crystal & space group & method & result \\
\hline
Ru₃Zn₂Si₂ (ruthenium zinc silicide) & I4/mmm & r2SCAN & unit cell volume 180.0 Å³; number of atoms in the cell 14 \\
Ge₃SiC₄ & Cm & PBEsol & unit cell volume (16 atoms) 190.1 Å³ \\